| compound | space group | method | result |
|---|---|---|---|
| ZrNiIn | No. 51 | DFT (r2SCAN) | volume of the unit cell (18 atoms) 321.1 Å³ |
| PdCuAuIn | Pmmm | vdW-DF2 | volume of the unit cell 74.25 Å³; number of atoms in the cell 4 |
| WC-type NbN | No. 187 | DFT-PBE | volume of the unit cell 21.89 Å³; number of atoms in the cell 2; volume per atom 10.94 Å³ |
| 1T-ZrS2 | P-3m1 | r²SCAN+D3(BJ) | volume of the unit cell 68.20 Å³; number of formula units Z 1; volume per atom 22.73 Å³ |